Simulation summary

Crystal, Space group, Functional, Result, experiment
Ba2CeNpO6, Fm-3m, r2SCAN+U, distance to the convex hull 45 meV atom⁻¹; ρ_calc 7.08 g cm⁻³, -
K2SnP2O7, P21/c, DFT-r2SCAN, distance to the convex hull 0.0 meV atom⁻¹; cohesive energy Ec 4.95 eV atom⁻¹; ρ_calc 3.20 g cm⁻³; spin-orbit-corrected formation energy per atom -2.309 eV atom⁻¹, -
K2NpHfO6, Fm-3m, DFT-r2SCAN, distance to the convex hull 4 meV atom⁻¹; cohesive energy Ec 5.99 eV atom⁻¹; ρ_calc 6.83 g cm⁻³; spin-orbit-corrected formation energy per atom -3.069 eV atom⁻¹, -
Hg7InS6Cl5, P-1, r2SCAN+rVV10, distance to the convex hull 0.0 meV atom⁻¹; cohesive energy Ec 2.35 eV atom⁻¹; ρ_calc 6.57 g cm⁻³; spin-orbit-corrected formation energy per atom -0.622 eV atom⁻¹, Hg7InS6Cl5 (triclinic): density = 6.597 g/cm³ (calculated from X-ray cell)
K2PtSe2, Immm, r2SCAN+rVV10, distance to the convex hull 0.0 meV atom⁻¹; cohesive energy Ec 3.74 eV atom⁻¹; ρ_calc 5.43 g cm⁻³; spin-orbit-corrected formation energy per atom -1.046 eV atom⁻¹, -
KNaHgBr4, P21/m, r2SCAN+rVV10, distance to the convex hull 57 meV atom⁻¹; cohesive energy Ec 2.52 eV atom⁻¹; ρ_calc 4.35 g cm⁻³; spin-orbit-corrected formation energy per atom -1.268 eV atom⁻¹, -
KYP2S6, P-1, DFT-r2SCAN, distance to the convex hull 0.0 meV atom⁻¹; cohesive energy Ec 4.08 eV atom⁻¹; ρ_calc 2.64 g cm⁻³, -
K4U3ZrS8, R-3m, r2SCAN+rVV10, distance to the convex hull 21 meV atom⁻¹; cohesive energy Ec 5.03 eV atom⁻¹; ρ_calc 4.98 g cm⁻³; spin-orbit-corrected formation energy per atom -1.748 eV atom⁻¹, -
RbKGeSeS2, C2/m, r2SCAN+rVV10, distance to the convex hull 5 meV atom⁻¹; cohesive energy Ec 3.53 eV atom⁻¹; ρ_calc 3.13 g cm⁻³, -
RbPdAsS4, I4/mcm, r2SCAN+rVV10, distance to the convex hull 29 meV atom⁻¹; cohesive energy Ec 3.52 eV atom⁻¹; ρ_calc 3.23 g cm⁻³, -
CuBr, Fm-3m, DFT-r2SCAN, distance to the convex hull 199 meV atom⁻¹; cohesive energy Ec 2.79 eV atom⁻¹; ρ_calc 6.21 g cm⁻³, "CuBr (F-43m): cohesive energy = 2.9 eV per atom; CuBr (zincblende, F-43m): density = 5.169 g/cm³ (single crystal, 300 K, X-ray density)"
NiTa2O6, P321, r2SCAN+U, distance to the convex hull 0.0 meV atom⁻¹; ρ_calc 8.70 g cm⁻³; spin-orbit-corrected formation energy per atom -2.790 eV atom⁻¹, -